Computed values

| formula | symmetry | case | theory | result |
|---|---|---|---|---|
| orthorhombic HfZr2N4 | Pnma | temperature: 300 | Boltzmann equation in r2SCAN | average lattice thermal conductivity at 300 K from the Boltzmann transport equation with r2SCAN 8.80 W/m·K; lattice thermal conductivity along the least conductive direction at 300 K (r2SCAN) 5.60 W/m·K; max/min LTC anisotropy at 300 K (DFT-r2SCAN + BTE) 2.61; average relative linewidth ⟨Γ/ω⟩ at 300 K from the r2SCAN phonon Boltzmann equation 1.92 %; relative coherence contribution to the lattice thermal conductivity at 300 K (BTE, r2SCAN) 7.52 % |
| rhombohedral YSi8O | R-3m | temperature: 300 | Boltzmann equation in r2SCAN | average lattice thermal conductivity at 300 K from the Boltzmann transport equation with r2SCAN 31.41 W/m·K; lattice thermal conductivity along the least conductive direction at 300 K (r2SCAN) 13.91 W/m·K; lattice thermal conductivity anisotropy κ_max/κ_min at 300 K (r2SCAN) 2.9; mode-averaged phonon linewidth normalized by frequency at 300 K with the r2SCAN meta-GGA 0.6 %; relative coherence contribution to the lattice thermal conductivity at 300 K (BTE, r2SCAN) 1.41 % |
| rhombohedral Na2LiTaNb2O6 | R3m | temperature: 300 | Boltzmann equation in r2SCAN | average lattice thermal conductivity at 300 K from the Boltzmann transport equation with r2SCAN 19.31 W/m·K; lattice thermal conductivity along the least conductive direction at 300 K (r2SCAN) 2.24 W/m·K; lattice thermal conductivity anisotropy κ_max/κ_min at 300 K (r2SCAN) 12.4; mode-averaged phonon linewidth normalized by frequency at 300 K with the r2SCAN meta-GGA 1.6 %; relative coherence contribution to the lattice thermal conductivity at 300 K (BTE, r2SCAN) 1.50 % |